Calculated properties

- KSe3Ta (space group Pm-3m): LAK density of electronic states g(E) within roughly 0.2 eV on either side of the Fermi level 0.368 states/eV per atom
- HfN3TaTi (space group P3m1), (11-20) face, film 6.1 angstroms in thickness: PBE density of electronic states g(E) within roughly 0.2 eV on either side of the Fermi level 0.530 states/eV per atom